## TiNb3V8 in P3m1
r²SCAN results
a-axis plasma energy: 2.5 eV
ħω_p,c: 2.3 eV

## HfTi2N3 in Immm
PBEsol + spin-orbit coupling results
a-axis plasma energy: 7.0 eV
b-axis plasma energy: 7.8 eV
ħω_p,c: 6.4 eV

## Sr2Cu3AlGe4 in P-4m2, tetragonal
r²SCAN results
unscreened plasma energy ħω_pl: 4.5 eV
square root of the mean-square Fermi velocity: 0.72 ×10⁶ m/s
ω_log: 14 meV
Allen–Dynes root-mean-square phonon frequency ω_2: 17 meV
Eliashberg function moment 2∫ω α²F(ω) dω: 98 meV²
phonon energy at 50% of the integrated e-ph coupling strength λ: 14 meV

## Y3Mg3Pt2Cu in P-62m, hexagonal
r²SCAN results
a-axis plasma energy: 3.0 eV
ħω_p,c: 5.0 eV

## TiW3 in Immm
PBEsol + spin-orbit coupling results
unscreened plasma energy ħω_pl: 5.5 eV
square root of the mean-square Fermi velocity: 0.48 ×10⁶ m/s
ω_log: 21 meV
Allen–Dynes root-mean-square phonon frequency ω_2: 24 meV
Eliashberg function moment 2∫ω α²F(ω) dω: 200 meV²
phonon energy at 50% of the integrated e-ph coupling strength λ: 21 meV

## CaAg2Ge2 in I4/mmm, tetragonal
r²SCAN results
unscreened plasma energy ħω_pl: 5.4 eV
square root of the mean-square Fermi velocity: 0.92 ×10⁶ m/s
spin-summed density of states at the Fermi energy: 0.27 per eV per atom
electron-phonon interaction constant λ_el-ph: 0.30
transport e-ph coupling strength (λ_tr): 0.29
phonon energy at which the cumulative transport electron-phonon coupling reaches half its total: 16 meV

## La2Ni2Zn in Immm, orthorhombic
r²SCAN results
unscreened plasma energy ħω_pl: 3.4 eV
square root of the mean-square Fermi velocity: 0.33 ×10⁶ m/s
spin-summed density of states at the Fermi energy: 0.82 per eV per atom
electron-phonon interaction constant λ_el-ph: 0.77
transport e-ph coupling strength (λ_tr): 0.79
phonon energy at which the cumulative transport electron-phonon coupling reaches half its total: 9.2 meV

## ditungsten carbide in P-31m, trigonal
PBEsol + spin-orbit coupling results
a-axis plasma energy: 4.4 eV
ħω_p,c: 4.6 eV

## YHfPd4Al2 in P-6m2, hexagonal
r²SCAN results
a-axis plasma energy: 5.3 eV
ħω_p,c: 3.3 eV

## Y5P4S in I4/m, tetragonal
r²SCAN results
a-axis plasma energy: 3.6 eV
ħω_p,c: 3.7 eV

## V2WMo2 in R-3m
r²SCAN results
unscreened plasma energy ħω_pl: 6.0 eV
square root of the mean-square Fermi velocity: 0.60 ×10⁶ m/s
spin-summed density of states at the Fermi energy: 0.56 per eV per atom
electron-phonon interaction constant λ_el-ph: 0.25
transport e-ph coupling strength (λ_tr): 0.25
phonon energy at which the cumulative transport electron-phonon coupling reaches half its total: 28 meV

## Y2ScRuGa3Ge2 in Amm2, orthorhombic
r²SCAN results
unscreened plasma energy ħω_pl: 1.9 eV
square root of the mean-square Fermi velocity: 0.33 ×10⁶ m/s
spin-summed density of states at the Fermi energy: 0.25 per eV per atom
electron-phonon interaction constant λ_el-ph: 0.23
transport e-ph coupling strength (λ_tr): 0.23
phonon energy at which the cumulative transport electron-phonon coupling reaches half its total: 19 meV

## CrB-type YGe
r²SCAN results
unscreened plasma energy ħω_pl: 3.9 eV
square root of the mean-square Fermi velocity: 0.54 ×10⁶ m/s
ω_log: 16 meV
Allen–Dynes root-mean-square phonon frequency ω_2: 18 meV
Eliashberg function moment 2∫ω α²F(ω) dω: 100 meV²
phonon energy at 50% of the integrated e-ph coupling strength λ: 17 meV

## LuAgSn in P-62m, hexagonal
PBEsol + spin-orbit coupling results
unscreened plasma energy ħω_pl: 2.0 eV
square root of the mean-square Fermi velocity: 0.47 ×10⁶ m/s
ω_log: 10 meV
Allen–Dynes root-mean-square phonon frequency ω_2: 13 meV
Eliashberg function moment 2∫ω α²F(ω) dω: 19 meV²
phonon energy at 50% of the integrated e-ph coupling strength λ: 11 meV

## Pd5SnSi in P4/mmm
PBEsol + spin-orbit coupling results
a-axis plasma energy: 3.2 eV
ħω_p,c: 3.5 eV

## Mg2Pt5B in I4mm, tetragonal
r²SCAN results
unscreened plasma energy ħω_pl: 4.3 eV
square root of the mean-square Fermi velocity: 0.55 ×10⁶ m/s
ω_log: 12 meV
Allen–Dynes root-mean-square phonon frequency ω_2: 22 meV
Eliashberg function moment 2∫ω α²F(ω) dω: 100 meV²
phonon energy at 50% of the integrated e-ph coupling strength λ: 10 meV

## SrAu2Al5 in Immm, orthorhombic
r²SCAN results
unscreened plasma energy ħω_pl: 4.9 eV
square root of the mean-square Fermi velocity: 0.82 ×10⁶ m/s
spin-summed density of states at the Fermi energy: 0.27 per eV per atom
electron-phonon interaction constant λ_el-ph: 0.36
transport e-ph coupling strength (λ_tr): 0.35
phonon energy at which the cumulative transport electron-phonon coupling reaches half its total: 19 meV

## tetragonal hafnium dihydride
r²SCAN results
unscreened plasma energy ħω_pl: 4.1 eV
square root of the mean-square Fermi velocity: 0.60 ×10⁶ m/s
spin-summed density of states at the Fermi energy: 0.15 per eV per atom
electron-phonon interaction constant λ_el-ph: 0.23
transport e-ph coupling strength (λ_tr): 0.24
phonon energy at which the cumulative transport electron-phonon coupling reaches half its total: 13 meV

## B2 LaIn
r²SCAN results
unscreened plasma energy ħω_pl: 3.2 eV
square root of the mean-square Fermi velocity: 0.54 ×10⁶ m/s
ω_log: 6.1 meV
Allen–Dynes root-mean-square phonon frequency ω_2: 9.1 meV
Eliashberg function moment 2∫ω α²F(ω) dω: 21 meV²
phonon energy at 50% of the integrated e-ph coupling strength λ: 5.8 meV